Ba5Sr3Zn4S12 in Pm
functional: PBE
cell volume V: 628.3 Å³
number of formula units Z: 1

niobium digermanide in Fddd
functional: SOGGA
unit-cell volume (24 atoms): 378.0 Å³